{"formula": "CoP2", "sg": "Pa-3", "xc": "r2SCAN", "unit cell volume [Å³]": 158.8, "number of formula units Z": 4}
{"formula": "VW", "sg": "#65", "xc": "HSEsol", "unit cell volume [Å³]": 56.74, "number of formula units Z": 2}
{"formula": "InLa2Ni3Si4", "sg": "#115", "xc": "r2SCAN", "unit cell volume [Å³]": 173.6, "number of formula units Z": 1, "volume per atom [Å³]": 17.36}
{"formula": "1T-PtSe2", "xc": "PBE+D3(BJ)", "unit cell volume [Å³]": 59.34, "number of atoms in the cell": 3}
{"formula": "Pb3SnSe2Te2", "sg": "R3m", "xc": "GFN1-xTB (tight binding)", "unit cell volume (hexagonal axes) [Å³]": 643.2, "number of atoms in the cell": 24, "volume per atom [Å³]": 26.80}
{"formula": "OSc", "sg": "#194", "xc": "r2SCAN", "unit cell volume [Å³]": 44.20, "number of atoms in the cell": 4, "volume per atom [Å³]": 11.05}
{"formula": "LaPPt3", "sg": "#99", "xc": "r2SCAN", "unit cell volume [Å³]": 91.80, "number of formula units Z": 1}
{"formula": "MnSi2Zr2", "sg": "#12", "xc": "HSE03", "unit cell volume [Å³]": 322.7, "number of atoms in the cell": 20}
{"formula": "Zn", "sg": "#69", "xc": "PBEsol", "unit cell volume (4 atoms) [Å³]": 58.36, "volume per atom [Å³]": 14.59}
{"formula": "Cs2H6Pt", "sg": "#225", "xc": "r2SCAN+D3", "unit cell volume [Å³]": 703.1, "number of atoms in the cell": 36}
{"formula": "BiFO6P2", "sg": "#11", "xc": "r2SCAN+rVV10", "unit cell volume [Å³]": 279.0, "number of atoms in the cell": 20}
{"formula": "Cr3Rh", "sg": "#221", "xc": "HSE12", "unit cell volume [Å³]": 47.35, "number of atoms in the cell": 4}
{"formula": "L10 NiFe", "sg": "P4/mmm", "xc": "r2SCAN", "unit cell volume (Z = 1) [Å³]": 22.49}
{"formula": "BaFe2Ga5", "sg": "Immm", "xc": "SevenNet-l3i5 (machine-learned potential)", "remark": "doubtful: it relaxed to a cell whose proportions differ from the given one's by over 8%", "unit cell volume (Z = 2) [Å³]": 313.8}
{"formula": "Ni2PtRu3", "sg": "#156", "xc": "r2SCAN", "unit cell volume [Å³]": 78.46, "number of atoms in the cell": 6}
{"formula": "ordered MoS1.5Se0.5", "sg": "#156", "xc": "MACE-MPA-0+D3(BJ) (machine-learned potential)", "unit cell volume [Å³]": 109.9, "number of atoms in the cell": 6}